Calculated properties

[r²SCAN+rVV10] C16H17CuNO4S (space group P-1, #2): energy above hull = 182 meV/atom, cohesive energy = 4.90 eV/atom, density = 1.63 g/cm³
[HSE06] Sn4O5F6 (space group Cmmm): theoretical least direct gap = 2.78 eV, density = 4.89 g/cm³, energy above competing phases = 138 meV/atom
[r²SCAN+SOC] magnesite (magnesium carbonate), n-type carriers: highest power factor over relaxation time (300 K) = 8.5 ×10¹⁰ W/(m K² s), highest power factor over relaxation time (600 K) = 21 ×10¹⁰ W/(m K² s), highest power factor over relaxation time (900 K) = 33 ×10¹⁰ W/(m K² s)
[r2SCAN] N6NpSr3Zr2 (space group C2/m, #12): nearest neighbours (Zr–N) = 2.30 Å, nearest neighbours (Np–N) = 2.36 Å, nearest neighbours (Sr–N) = 2.62 Å
[r²SCAN+rVV10 with HSE06 band edges] C6H6AgNO3S (space group P21/c, #14), H vacancy, at (0.13, -0.01, 0.61) on a 4e lattice site (remark: further charges may be stable): unpaired electrons (charge 0) = 1, unpaired electrons (charge -1) = 0.00
[HSE06+BSE] C5FeO5 (space group C2/c, #15), 4.5 GPa: energy of the lowest bright exciton = 2.841 eV
[PBEsol] Ba3MoSe6 (space group C2/m, #12): formation energy = -1.17 eV per atom
[r2SCAN] CuPd4Pt5 (space group P4/mmm, #123): formation energy = -0.06 eV per atom
[r2SCAN] IO12Tm6 (space group R-3, #148): energy above hull = 0.0 meV/atom, density = 8.90 g/cm³, formation energy with spin-orbit coupling = -3.256 eV/atom
[r2SCAN] CdPbBi2 (space group I-42d): volume = 39.8 Å³ per atom
[r2SCAN] Cr2NbO3 (space group P4/mmm): magnetic moment = 0.00 μB per atom
[r²SCAN+SOC] Ba2Fe2LiN3 (space group C2/c, #15): magnetic anisotropy constant = 0.054 MJ/m³, magnetic anisotropy energy = 0.023 meV per magnetic atom